Computed values

LaMnPt2 in R-3m / r2SCAN / R at λ = 450 nm 50 % / R at λ = 550 nm 50 % / R at λ = 633 nm 51 % / R at λ = 650 nm 52 %
PdAg2 in I4/mmm / r2SCAN / R at λ = 450 nm 52 % / R at λ = 550 nm 59 % / R at λ = 633 nm 59 % / R at λ = 650 nm 60 %
Ti4NSe5 in C2/m / r2SCAN / R at λ = 450 nm 30 % / R at λ = 550 nm 42 % / R at λ = 633 nm 48 % / R at λ = 650 nm 48 %
La2RhAgC in P4/mmm / r2SCAN / R at λ = 450 nm 48 % / R at λ = 550 nm 58 % / R at λ = 633 nm 55 % / R at λ = 650 nm 54 %
Er2Ti3Si4 in P4_12_12 / r2SCAN / R at λ = 450 nm 44 % / R at λ = 550 nm 47 % / R at λ = 633 nm 47 % / R at λ = 650 nm 47 %
Ni4SbAs in Imma / r2SCAN / R at λ = 450 nm 47 % / R at λ = 550 nm 53 % / R at λ = 633 nm 58 % / R at λ = 650 nm 58 %
HfRhGa in P-62m / r2SCAN / R at λ = 450 nm 53 % / R at λ = 550 nm 51 % / R at λ = 633 nm 46 % / R at λ = 650 nm 45 %
stumpflite (PtSb) / r2SCAN / R at λ = 450 nm 62 % / R at λ = 550 nm 67 % / R at λ = 633 nm 70 % / R at λ = 650 nm 71 %
Sc4AuCBi in Cmcm / r2SCAN / R at λ = 450 nm 41 % / R at λ = 550 nm 45 % / R at λ = 633 nm 41 % / R at λ = 650 nm 40 %
YRhCu4 in Cmmm / r2SCAN / R at λ = 450 nm 62 % / R at λ = 550 nm 69 % / R at λ = 633 nm 68 % / R at λ = 650 nm 68 %
YPtAl in Pnma / r2SCAN / R at λ = 450 nm 49 % / R at λ = 550 nm 49 % / R at λ = 633 nm 54 % / R at λ = 650 nm 56 %
Ba2Ag6ZnGa in R-3m / r2SCAN / R at λ = 450 nm 50 % / R at λ = 550 nm 64 % / R at λ = 633 nm 67 % / R at λ = 650 nm 66 %
Sr2Pd12Cu5 in R-3m / r2SCAN / R at λ = 450 nm 50 % / R at λ = 550 nm 51 % / R at λ = 633 nm 55 % / R at λ = 650 nm 56 %
Ni4ZnAl3 in P4/mmm / r2SCAN / R at λ = 450 nm 41 % / R at λ = 550 nm 40 % / R at λ = 633 nm 47 % / R at λ = 650 nm 50 %
NdNi2Al3 in P6/mmm / r2SCAN / R at λ = 450 nm 52 % / R at λ = 550 nm 45 % / R at λ = 633 nm 44 % / R at λ = 650 nm 44 %
Ni2PtCu in I4/mmm / r2SCAN / R at λ = 450 nm 62 % / R at λ = 550 nm 66 % / R at λ = 633 nm 69 % / R at λ = 650 nm 70 %